[DFT (r2SCAN)] La₅Cu₄AuAl₁₅ (space group I4mm, #107): La 5d partial density of states at the Fermi level per eV per La atom = 0.48, La 4f partial density of states at the Fermi level per eV per La atom = 0.056, Cu 3d partial density of states at the Fermi level per eV per Cu atom = 0.057, Au 5d partial density of states at the Fermi level per eV per Au atom = 0.055, Al 3p partial density of states at the Fermi level per eV per Al atom = 0.19